Computed values

PBEsol predicts that TiVCN in P3m1 (remark: another spin order may be lower) has a magnetic moment of 0.54 μB per formula unit.
revTPSS predicts that BaSrTiVO6 in Pmmm (remark: doubtful: the smearing may have much effect on the result; another spin order may be lower) has a net moment of 1.00 μB/formula unit.
r²SCAN predicts that CaTi2N3 in P-3m1 has a magnetic moment per formula unit of 0.00 μB.
r²SCAN predicts that LaRh3Pb2 in P6/mmm has a total magnetic moment of 0.00 μB per formula unit.